- N_Ge or N_Si at the Ge/Si(110) interface, sheet concentration of 1.59×10¹⁴ atoms/cm²: DFT (r2SCAN) (remark: another sort of site lies lower) energy relative to the main interface site (in place of Si, in the first atomic layer of Si) 0.00 eV, energy relative to the main interface site (in place of Ge, in the first atomic layer of Ge) 0.54 eV, energy relative to the main interface site (in place of Ge, in the interior of Ge) 0.58 eV
- interstitial Cl at the ZrSi$_2$(010)/Si(001) interface, sheet concentration of 1.69×10¹⁴ atoms/cm²: hybrid DFT (HSE06) (remark: another sort of site lies lower; the contact is strongly strained; a lone dopant may differ; an idealized interface; the same calculation in r2SCAN failed its lab check) energy relative to the main interface site (as an interstitial, in the interior of Si) 2.77 eV, energy relative to the main interface site (as an interstitial, in the interface) 0.00 eV, energy relative to the main interface site (in place of Si, in the second atomic layer of ZrSi2) -0.30 eV, energy relative to the main interface site (as an interstitial, in the interior of ZrSi2) 1.41 eV
- substitutional Zn impurity (Ga or In site) at the In$_{0.5}$Ga$_{0.5}$As/InP(001) interface, sheet concentration of 1.43×10¹⁴ atoms/cm²: DFT (r2SCAN) energy relative to the main interface site (in place of In, in the interior of InP) 0.20 eV, energy relative to the main interface site (in place of In, in the seventh atomic layer of InP) 0.19 eV, energy relative to the main interface site (in place of In, in the third atomic layer of InP) 0.11 eV, energy relative to the main interface site (in place of In, in the first atomic layer of InP) 0.03 eV, energy relative to the main interface site (in place of In, in the second atomic layer of In0.5Ga0.5As) 0.03 eV, energy relative to the main interface site (in place of Ga, in the second atomic layer of In0.5Ga0.5As) 0.00 eV